r²SCAN run on a-O0.6Sc0.4, Ga(Sc) center, mean over defect sites, Fermi level at the valence band maximum, referenced to α-Ga and hexagonal close-packed Sc (remark: the same calculation in HSE06 failed its lab check; a learned potential made the glass) finished: formation energy in charge state +1 = 4.33 eV, formation energy in charge state 0 = 4.46 eV, formation energy in charge state -1 = 8.63 eV, formation energy in charge state -2 = 11.99 eV
r²SCAN run on a-O0.6667Hf0.3333, C(Hf) center, site-averaged, EF at VBM, chemical potentials referenced to graphite and hcp Hf (remark: the same calculation in HSE06 failed its lab check; a learned potential made the glass) finished: formation energy in charge state +1 = 8.19 eV, formation energy in charge state 0 = 8.60 eV, formation energy in charge state -1 = 12.28 eV, formation energy in charge state -2 = 14.57 eV